DFT results

When InGaSb2 (112) [zincblende (110)]/Gd2O3 (110) is calculated with r2SCAN+rVV10 with HSE06 band edges (remark: 4f levels left out), the barrier height for holes going from the film to the substrate is 2.44 eV and the barrier height for electrons going from the substrate to the film is -2.84 eV. When GeSb2Te4 (0001)/GdNbO4 (010) is calculated with r2SCAN+rVV10 with HSE06 band edges (remark: 4f levels left out), the barrier height for holes going from the film to the substrate is 3.40 eV and the barrier height for electrons going from the substrate to the film is -1.56 eV. We ran r2SCAN+rVV10 with HSE06 band edges on P63/mmc MgMoN2(10-12) on P4mm BaTiO3(100) and found that its barrier height for holes going from the film to the substrate is 3.04 eV and its barrier height for electrons going from the substrate to the film is 1.03 eV. When cubic GeTe (110)/cubic LaAlO3 (110) is calculated with r2SCAN+rVV10 with HSE06 band edges, the barrier height for holes going from the film to the substrate is 3.62 eV and the barrier height for electrons going from the substrate to the film is -0.97 eV. We ran r2SCAN+rVV10 with HSE06 band edges on C2/m Al2O3(100) on P42/mnm TiO2(100) and found that its barrier height for holes going from the film to the substrate is -0.0346 eV and its barrier height for electrons going from the substrate to the film is 3.23 eV. When KLuS2 (0001)/CaMg2N2 (0001) is calculated with r2SCAN+rVV10 with HSE06 band edges, the barrier height for holes going from the film to the substrate is 0.512 eV and the barrier height for electrons going from the substrate to the film is 0.488 eV. When SrSe (100)/KLaO2 (0001) is calculated with r2SCAN+rVV10 with HSE06 band edges, the barrier height for holes going from the film to the substrate is -1.94 eV and the barrier height for electrons going from the substrate to the film is -4.13 eV. When F-43m GaAs(110) on P-4m2 AlInAs2(112) [zincblende (110)], fit 2 is calculated with r2SCAN+rVV10 (remark: not checked against measurements), the barrier height for holes going from the film to the substrate is 0.14 eV and the barrier height for electrons going from the substrate to the film is -0.07 eV. When CuInS2 (110)/Si3Ge (112) [diamond structure (110)] is calculated with r2SCAN+rVV10 with HSE06 band edges (remark: not checked against measurements), the barrier height for holes going from the film to the substrate is -0.76 eV and the barrier height for electrons going from the substrate to the film is -0.40 eV. We ran r2SCAN+rVV10 with HSE06 band edges on P6322 CaTa4O11(10-12) on Pmc21 ScAlN2(010) [wurtzite (10-10)] and found that its barrier height for holes going from the film to the substrate is -1.46 eV and its barrier height for electrons going from the substrate to the film is -0.72 eV. We ran r2SCAN+rVV10 with HSE06 band edges on TiO2 (101) (P4_2/mnm)/BaI2 (001) and found that its barrier height for holes going from the film to the substrate is -1.25 eV and its barrier height for electrons going from the substrate to the film is -1.77 eV. We ran r2SCAN+rVV10 with HSE06 band edges on InN (11-20)/Ba2CaWO6 (001) and found that its barrier height for holes going from the film to the substrate is 1.47 eV and its barrier height for electrons going from the substrate to the film is -2.09 eV. When InGaP2 (112) [zincblende (110)]/AlGaAs2 (112) [zincblende (110)], coincidence cell 2 is calculated with r2SCAN+rVV10 with HSE06 band edges (remark: not checked against measurements), the barrier height for holes going from the film to the substrate is -0.13 eV and the barrier height for electrons going from the substrate to the film is -0.10 eV. When Sr3P2O8 (0001)/AlF3 (0001) is calculated with r2SCAN+rVV10 with HSE06 band edges, the barrier height for holes going from the film to the substrate is 8.64 eV and the barrier height for electrons going from the substrate to the film is 5.43 eV. We ran r2SCAN+rVV10 with HSE06 band edges on P-4m2 Ga2AsP(100) [zincblende (110)] on Fm-3m K2SiF6(110) and found that its barrier height for holes going from the film to the substrate is 6.00 eV and its barrier height for electrons going from the substrate to the film is -2.44 eV. When KCl (100)/LiI (100), coincidence cell 2 is calculated with r2SCAN+rVV10 with HSE06 band edges, the barrier height for holes going from the film to the substrate is -1.41 eV and the barrier height for electrons going from the substrate to the film is 0.224 eV. We ran r2SCAN+rVV10 with HSE06 band edges on LuTaO4 (010)/SrZn2As2 (0001) and found that its barrier height for holes going from the film to the substrate is -4.34 eV and its barrier height for electrons going from the substrate to the film is 0.28 eV. When cubic CdS (110)/SnSe (100) (Pnma) is calculated with r2SCAN+rVV10 with HSE06 band edges, the barrier height for holes going from the film to the substrate is -1.45 eV and the barrier height for electrons going from the substrate to the film is -0.319 eV. We ran r2SCAN+rVV10 with HSE06 band edges on CdP2 (100)/PtF4 (110) and found that its barrier height for holes going from the film to the substrate is 1.36 eV and its barrier height for electrons going from the substrate to the film is 0.18 eV. We ran r2SCAN+rVV10 with HSE06 band edges on rhombohedral InSe (0001)/CrSBr (001) and found that its barrier height for holes going from the film to the substrate is 1.16 eV and its barrier height for electrons going from the substrate to the film is 0.55 eV. We ran r2SCAN+rVV10 with HSE06 band edges on CaCd2P2 (10-11)/SrS2 (100) and found that its barrier height for holes going from the film to the substrate is 0.87 eV and its barrier height for electrons going from the substrate to the film is 0.12 eV. When P41212 TeO2(101) on I41/amd ZrSiO4(110) is calculated with r2SCAN+rVV10 with HSE06 band edges, the barrier height for holes going from the film to the substrate is 1.44 eV and the barrier height for electrons going from the substrate to the film is -0.92 eV. We ran r2SCAN+rVV10 with HSE06 band edges on ErAuSn (110)/GaP (110) (remark: 4f levels left out) and found that its barrier height for holes going from the film to the substrate is 0.847 eV and its barrier height for electrons going from the substrate to the film is -1.34 eV. When Pnma SrSnO3(010) on R-3m CuCrO2(1-102) is calculated with r2SCAN+rVV10 with HSE06 band edges, the barrier height for holes going from the film to the substrate is -1.89 eV and the barrier height for electrons going from the substrate to the film is -1.58 eV.